formula & symmetry & case & functional & remark & result & experimental value \\
\hline
orthorhombic Ca$_3$AsN & - & substitutional vanadium impurity at the Ca site, crystallographic site 4c, frac. coords. [0.01, 0.25, 0.04] & r2SCAN with HSE06 band edges & - & (3+/2+) defect level below the bottom of the conduction band 1.60 eV; (2+/+) defect level above the top of the valence band 0.89 eV; (2+/+) defect level below the bottom of the conduction band 0.81 eV; (+/0) defect level above the top of the valence band 1.31 eV; (+/0) defect level below the bottom of the conduction band 0.39 eV & - \\
scheelite-type SrMoO4 & I41/a & Sr vacancy & r2SCAN with HSE06 band edges & further charges may be stable & (+/0) defect level below the bottom of the conduction band 4.25 eV; (-/2-) defect level above the top of the valence band 1.48 eV; (-/2-) defect level below the bottom of the conduction band 3.77 eV & - \\
Sr$_3$BN$_3$ & P4/mmm, no. 123 & interstitial H atom ($\mathrm{H_{i}}$) & HSE06 hybrid DFT & - & (+/0) defect level below the bottom of the conduction band 0.01 eV & - \\
3C-silicon carbide & - & substitutional As impurity at the C site ($\mathrm{As_{C}}$) & r2SCAN with HSE06 band edges & further charges may be stable & (+/0) defect level below the bottom of the conduction band 0.04 eV & SiC (4H, P63mc): defect level below the conduction band 127 meV (for As, donor, cubic site) \\
B-Ta2O5 & C2/c & Gd on Ta's site & r2SCAN with HSE06 band edges & further charges may be stable; 4f levels left out & (-/2-) defect level below the bottom of the conduction band 3.51 eV & - \\